Computed values

Calculations on DyICl2 (space group C2/m, No. 12) with rev-vdW-DF2 (remark: 4f moments left out) yield a net moment per formula unit of 0.00 μB.
With DFT (PBEsol), we obtain for Hf3MnCo2 (space group P-3m1, No. 164) (remark: another spin order may be lower) a net moment per formula unit of 1.20 μB.
With r2SCAN meta-GGA, we obtain for Ra2BaPoO6 (space group Fm-3m, No. 225) a net moment per formula unit of 0.00 μB.
With r2SCAN meta-GGA, we obtain for NpRh8 (space group I4/mmm) a net moment per formula unit of 0.00 μB.
With PBEsol+SOC, we obtain for BaMn2Ge2 (space group I4/mmm) (remark: other calculations of this phase find no net moment) a net moment per formula unit of 4.23 μB.
With r2SCAN+rVV10, we obtain for Ag2Se (space group P4/nmm) a net moment per formula unit of 0.00 μB.
Calculations on NaBaHg2F5 (space group I4/mcm, No. 140) with r2SCAN+rVV10 yield a net moment per formula unit of 0.00 μB.
Calculations on Cu5O2(PO4)2 (space group P-1, No. 2) with r2SCAN+U yield a net moment per formula unit of 0.00 μB.